Computed values

- Cl6CrLiNa2 (R3): r²SCAN+U mean Bader atomic volume of sodium 9.5 Å3, mean Bader atomic volume of lithium 3.9 Å3, mean Bader atomic volume of chromium 9.2 Å3, mean Bader atomic volume of chlorine 30.8 Å3
- silver orthothiophosphate (Pmn2_1): r²SCAN mean Bader atomic volume of silver 21.4 Å3, mean Bader atomic volume of phosphorus 10.8 Å3, mean Bader atomic volume of sulfur 24.2 Å3
- Ta2VW3 (P4/mmm): r²SCAN mean Bader atomic volume of tantalum 14.5 Å3, mean Bader atomic volume of vanadium 10.5 Å3, mean Bader atomic volume of tungsten 18.9 Å3
- Au4BiCa3 (R-3m): r²SCAN mean Bader atomic volume of calcium 13.3 Å3, mean Bader atomic volume of gold 29.8 Å3, mean Bader atomic volume of bismuth 29.2 Å3